Crystal & Space group & Theory & Remark & Calculated E$_{gap}$ [eV] & measured \\
\hline
stibnite Sb$_2$S$_3$ & - & rVV10 & - & 1.22 & band gap 1.7 eV (orthorhombic, 300 K) \\
yttrium scandium selenide (YScSe$_3$) & C2 & DFT-HSE06 & - & 1.46 & - \\
Ni$_2$RhZn$_3$ intermetallic & Cmmm & DFT-r2SCAN & - & 0.00 & - \\
tetragonal PdF$_2$ & - & PBEsol+SOC & doubtful: a missing or small moment may come from starting with too little spin, or none & 0.00 & - \\